Crystal, Symmetry, Theory, Result
Mn2PdPt3, "Pmc2_1, no. 26", r2SCAN meta-GGA, electric field gradient V_zz at Pd -2.93 ×10²¹ V/m²; EFG asymmetry parameter η at the Pd site 0.43; magnitude of the Pd quadrupole coupling constant 46.8 MHz; highest pure quadrupole resonance frequency of palladium 13.6 MHz
Sr4ZnCdP2As2, "Pm, no. 6", DFT (PBEsol), average volume per atom 27.9 Å3/atom
RbHfF5, "Cmce, no. 64", r2SCAN meta-GGA, high-frequency edge of the phonon DOS 626 cm-1; mean phonon frequency 256 cm-1; Debye temperature from the first moment of the phonon density of states 490 K; width of the largest phonon bandgap 19 cm-1; zero-point energy 47.5 meV atom⁻¹; specific heat at constant volume at 298 K 0.416 J g⁻¹ K⁻¹
Li4NAt, "Pbcm, no. 57", r2SCAN meta-GGA, electric field gradient V_zz at N 1.35 ×10²¹ V/m²; EFG asymmetry parameter η at the N site 0.95; magnitude of the N quadrupole coupling constant 0.668 MHz; highest pure quadrupole resonance frequency of nitrogen 0.660 MHz; electric field gradient V_zz at At -22.2 ×10²¹ V/m²; EFG asymmetry parameter η at the At site 0.35